[r2SCAN+rVV10] melt-quenched amorphous GeO2–Nb2O5–Bi2O3 (85.7 mol% GeO2, 10.3 mol% Nb2O5, 4 mol% Bi2O3) (remark: a learned potential made the glass; the cells have voids): phonon entropy Sph (T = 300 K) = 2.42 k_B per atom, zero point energy EZP = 76.3 meV per atom
[r2SCAN+rVV10] melt-quenched amorphous GeO2–Ga2O3–Ta2O5 (84.4 mol% GeO2, 10.4 mol% Ga2O3, 5.2 mol% Ta2O5) (remark: a learned potential made the glass): phonon entropy Sph (T = 300 K) = 2.37 k_B per atom, zero point energy EZP = 77.0 meV per atom
[r2SCAN+rVV10] melt-quenched amorphous La2O3–TiO2–SiO2 (36.1 mol% La2O3, 44.9 mol% TiO2, 19 mol% SiO2) (remark: a learned potential made the glass): phonon entropy Sph (T = 300 K) = 2.56 k_B per atom, zero point energy EZP = 67.2 meV per atom
[r2SCAN+rVV10] melt-quenched amorphous ZnO–SiO2–Ga2O3 (52.3 mol% ZnO, 34.1 mol% SiO2, 13.6 mol% Ga2O3) (remark: a learned potential made the glass): phonon entropy Sph (T = 300 K) = 2.32 k_B per atom, zero point energy EZP = 78.0 meV per atom
[r2SCAN+rVV10] melt-quenched amorphous Ge10Te77Se13 (at.%) (remark: a learned potential made the glass): phonon entropy Sph (T = 300 K) = 5.95 k_B per atom, zero point energy EZP = 18.7 meV per atom
[r2SCAN+rVV10] melt-quenched amorphous ZrO2–Nb2O5 (75.8 mol% ZrO2, 24.2 mol% Nb2O5) (remark: a learned potential made the glass): phonon entropy Sph (T = 300 K) = 2.25 k_B per atom, zero point energy EZP = 70.2 meV per atom
[r2SCAN+rVV10] amorphous C53B28Si19 at 2.455 g/cm³ (remark: a learned potential made the glass): phonon entropy Sph (T = 300 K) = 1.007 k_B per atom, zero point energy EZP = 122 meV per atom
[r2SCAN+rVV10] amorphous Si23Ge11Te66 (remark: a learned potential made the glass): phonon entropy Sph (T = 300 K) = 5.17 k_B per atom, zero point energy EZP = 27.9 meV per atom
[DFT-r2SCAN] a-Fe61B20P19 (at.%) (remark: a learned potential made the glass): phonon entropy Sph (T = 300 K) = 2.83 k_B per atom, zero point energy EZP = 52.6 meV per atom
[r2SCAN+rVV10] melt-quenched amorphous Si0.93Zr0.07O0.58N0.95 (remark: a learned potential made the glass): phonon entropy Sph (T = 300 K) = 1.38 k_B per atom, zero point energy EZP = 107 meV per atom
[r2SCAN+rVV10] melt-quenched amorphous Ga2O3–In2O3–WO3 (42 mol% Ga2O3, 26.1 mol% In2O3, 31.9 mol% WO3) (remark: a learned potential made the glass): phonon entropy Sph (T = 300 K) = 2.51 k_B per atom, zero point energy EZP = 69.4 meV per atom
[r2SCAN+rVV10] melt-quenched amorphous Si0.61Y0.39O1.08N0.48 (remark: a learned potential made the glass): phonon entropy Sph (T = 300 K) = 1.90 k_B per atom, zero point energy EZP = 90.0 meV per atom
[r2SCAN+rVV10] melt-quenched amorphous Si0.9Mg0.1O1.48N0.28 (remark: a learned potential made the glass): phonon entropy Sph (T = 300 K) = 1.59 k_B per atom, zero point energy EZP = 104 meV per atom
[r2SCAN+rVV10] melt-quenched amorphous Ge37Sb5Se58 (at.%) (remark: a learned potential made the glass): phonon entropy Sph (T = 300 K) = 4.86 k_B per atom, zero point energy EZP = 26.7 meV per atom
[DFT-r2SCAN] a-Fe72Co8B20 (at.%) (remark: a learned potential made the glass): phonon entropy Sph (T = 300 K) = 3.01 k_B per atom, zero point energy EZP = 48.9 meV per atom
[r2SCAN+rVV10] melt-quenched amorphous C25H10N19Si46 (2.580 g/cc) (remark: a learned potential made the glass): phonon entropy Sph (T = 300 K) = 1.27 k_B per atom, zero point energy EZP = 112 meV per atom
[r2SCAN+rVV10] melt-quenched amorphous TiO2–SiO2–Ta2O5 (49.7 mol% TiO2, 37.3 mol% SiO2, 13 mol% Ta2O5) (remark: a learned potential made the glass): phonon entropy Sph (T = 300 K) = 2.06 k_B per atom, zero point energy EZP = 83.9 meV per atom
[DFT-r2SCAN] a-Co80Hf20 (remark: a learned potential made the glass): phonon entropy Sph (T = 300 K) = 3.98 k_B per atom, zero point energy EZP = 32.2 meV per atom
[DFT-r2SCAN] a-Fe68Zr20P12 (at.%) (remark: a learned potential made the glass): phonon entropy Sph (T = 300 K) = 3.64 k_B per atom, zero point energy EZP = 36.2 meV per atom
[r2SCAN+rVV10] amorphous In74Mg26 oxide (remark: a learned potential made the glass): phonon entropy Sph (T = 300 K) = 2.54 k_B per atom, zero point energy EZP = 62.0 meV per atom
[DFT-r2SCAN] a-Fe51Co18B8P23 (at.%) (remark: a learned potential made the glass): phonon entropy Sph (T = 300 K) = 3.14 k_B per atom, zero point energy EZP = 45.7 meV per atom
[r2SCAN+rVV10] melt-quenched amorphous HfO2–Nb2O5 (71 mol% HfO2, 29 mol% Nb2O5) (remark: a learned potential made the glass): phonon entropy Sph (T = 300 K) = 2.37 k_B per atom, zero point energy EZP = 70.0 meV per atom
[r2SCAN+rVV10] amorphous Si81Y13La6 oxide (remark: a learned potential made the glass): phonon entropy Sph (T = 300 K) = 1.88 k_B per atom, zero point energy EZP = 96.9 meV per atom
[DFT-r2SCAN] a-Fe65Cr9B26 (at.%) (remark: a learned potential made the glass): phonon entropy Sph (T = 300 K) = 2.83 k_B per atom, zero point energy EZP = 52.9 meV per atom
[r2SCAN+rVV10] melt-quenched amorphous C17H48N5Si30 (2.214 g/cc) (remark: a learned potential made the glass): phonon entropy Sph (T = 300 K) = 0.985 k_B per atom, zero point energy EZP = 170 meV per atom
[DFT-r2SCAN] amorphous Ni75P15Mo10 (remark: a learned potential made the glass): phonon entropy Sph (T = 300 K) = 3.51 k_B per atom, zero point energy EZP = 38.6 meV per atom
[r2SCAN+rVV10] melt-quenched amorphous As33Sb32Te35 (at.%) (remark: a learned potential made the glass): phonon entropy Sph (T = 300 K) = 5.57 k_B per atom, zero point energy EZP = 20.6 meV per atom
[r2SCAN+rVV10] melt-quenched amorphous In2O3–MgO–WO3 (50.4 mol% In2O3, 28.6 mol% MgO, 21.1 mol% WO3) (remark: a learned potential made the glass): phonon entropy Sph (T = 300 K) = 2.59 k_B per atom, zero point energy EZP = 64.6 meV per atom
[r2SCAN+rVV10] melt-quenched amorphous Sb31Te69 (at.%) (remark: a learned potential made the glass): phonon entropy Sph (T = 300 K) = 6.16 k_B per atom, zero point energy EZP = 16.3 meV per atom
[r2SCAN+rVV10] melt-quenched amorphous Ag5Sb39Se56 (at.%) (remark: a learned potential made the glass): phonon entropy Sph (T = 300 K) = 5.51 k_B per atom, zero point energy EZP = 21.2 meV per atom
[r2SCAN+rVV10] melt-quenched amorphous As28Sb8Te40Se24 (at.%) (remark: a learned potential made the glass): phonon entropy Sph (T = 300 K) = 5.56 k_B per atom, zero point energy EZP = 21.3 meV per atom
[r2SCAN+rVV10] melt-quenched amorphous Sb26Se74 (at.%): phonon entropy Sph (T = 300 K) = 5.41 k_B per atom, zero point energy EZP = 22.3 meV per atom